Calculated properties

We ran r2SCAN+rVV10 on Bi5 Hf1 Y3 (P6_3/mcm) and found that its formation energy is -0.77 eV atom⁻¹. When Hf1 O7 Sr2 Ta3 (I4mm) is calculated with r2SCAN meta-GGA, the formation energy is -2.81 eV atom⁻¹.